Formula & Space group & Case & Functional & Remark & Result \\
\hline
BiS$_{2}$ & C2/m & electrons & r2SCAN with spin–orbit coupling & The undoped crystal's own electrons and holes change the coefficient by 10 μV/K or more up to 10¹⁸ per cm³ at 900 K, and the second set's often at heavier doping and lower temperature too. Those values hang on the gap, and on giving electrons and holes the same relaxation time. r2SCAN usually makes a gap too narrow. HSE06 gives these bands a gap of 1.47 eV & highest power factor over relaxation time (300 K) 11 ×10¹⁰ W/(m K² s); highest power factor over relaxation time (600 K) 24 ×10¹⁰ W/(m K² s); highest power factor over relaxation time (900 K) 34 ×10¹⁰ W/(m K² s) \\
C$_{6}$H$_{4}$CuN$_{5}$ & P$\bar{1}$ & holes & r2SCAN with spin–orbit coupling & The holes are so heavy that they may hop rather than move in bands, which the calculation assumes & highest power factor over relaxation time (300 K) 5.0 ×10¹⁰ W/(m K² s); highest power factor over relaxation time (600 K) 5.0 ×10¹⁰ W/(m K² s); highest power factor over relaxation time (900 K) 4.4 ×10¹⁰ W/(m K² s) \\
Li$_{3}$YBi$_{2}$ & P$\bar{3}$m1 & electrons & r2SCAN with spin–orbit coupling & The undoped crystal's own electrons and holes change the coefficient by 10 μV/K or more up to 10²¹ per cm³ at 300 K, up to 10²¹ at 600 K and up to 10²¹ at 900 K, and the second set's often at heavier doping and lower temperature too. Those values hang on the overlap, and on giving electrons and holes the same relaxation time. r2SCAN can close a real gap. HSE06 gives these bands no gap & highest power factor over relaxation time (300 K) 10 ×10¹⁰ W/(m K² s); highest power factor over relaxation time (600 K) 30 ×10¹⁰ W/(m K² s); highest power factor over relaxation time (900 K) 47 ×10¹⁰ W/(m K² s) \\
calcite-type GaBO$_{3}$ & - & holes & r2SCAN with spin–orbit coupling & - & highest power factor over relaxation time (300 K) 51 ×10¹⁰ W/(m K² s); highest power factor over relaxation time (600 K) 71 ×10¹⁰ W/(m K² s); highest power factor over relaxation time (900 K) 74 ×10¹⁰ W/(m K² s) \\
Sn3GeO8 & Immm & electrons & r2SCAN with spin–orbit coupling & - & highest power factor over relaxation time (300 K) 1.9 ×10¹⁰ W/(m K² s); highest power factor over relaxation time (600 K) 5.4 ×10¹⁰ W/(m K² s); highest power factor over relaxation time (900 K) 9.7 ×10¹⁰ W/(m K² s) \\
HfZrS$_{6}$ & Pm & electrons & HSE06 with spin–orbit coupling & - & highest power factor over relaxation time (300 K) 7.9 ×10¹⁰ W/(m K² s); highest power factor over relaxation time (600 K) 16 ×10¹⁰ W/(m K² s); highest power factor over relaxation time (900 K) 24 ×10¹⁰ W/(m K² s) \\
Ba(SCN)Cl & P2$_{1}$/m & electrons & r2SCAN with spin–orbit coupling & - & highest power factor over relaxation time (300 K) 11 ×10¹⁰ W/(m K² s) \\
Y$_{2}$Cu$_{2}$O$_{2}$TeSe & P4mm & electrons & HSE06 with spin–orbit coupling & - & highest power factor over relaxation time (300 K) 10 ×10¹⁰ W/(m K² s); highest power factor over relaxation time (600 K) 30 ×10¹⁰ W/(m K² s); highest power factor over relaxation time (900 K) 52 ×10¹⁰ W/(m K² s) \\